Formula & Theory & Result \\
\hline
PtCoO$_2$ (0001) (R$\bar{3}$m) on top of Lu$_2$Sn$_2$O$_7$ (110) (Fd$\bar{3}$m) & r2SCAN+rVV10 & shortest distance across 2.01 Å; interface dipole 1.01 eV \\
Ti$_3$AlC$_2$ (0001) (P6$_3$/mmc) on top of InGaSb$_2$ (100) (P$\bar{4}$m2) [zincblende (110)] & r2SCAN+rVV10 & shortest distance across 2.68 Å; interface dipole 0.538 eV \\
P6422 TaSi2(10-11) on Pnma Ca2Si(001) & r2SCAN+rVV10 & shortest distance across 2.33 Å; interface dipole 2.25 eV \\
ZrSi$_2$ (010) (Cmcm) on top of IrAs$_3$ (100) (Im$\bar{3}$) & r2SCAN+rVV10 & shortest distance across 2.32 Å; interface dipole -1.63 eV \\
Bi$_2$Sn$_2$O$_7$ (110) (Fd$\bar{3}$m) on top of InGaAs$_2$ (100) (P$\bar{4}$m2) [zincblende (110)] & r2SCAN+rVV10 & shortest distance across 1.82 Å \\
C (0001) (P6$_3$/mmc) on top of In$_6$WO$_{12}$ (0001) (R$\bar{3}$) & r2SCAN+rVV10 & shortest distance across 2.93 Å; interface dipole -0.755 eV \\
SiO$_2$ (10$\bar{1}$0) (P3$_2$21) on top of HfSe$_3$ (001) (P2$_1$/m) & r2SCAN+rVV10 & shortest distance across 1.95 Å \\
LaRh (010) (Cmcm) on top of SnO$_2$ (110) (P4$_2$/mnm) & r2SCAN+rVV10 & shortest distance across 2.29 Å; interface dipole -3.15 eV \\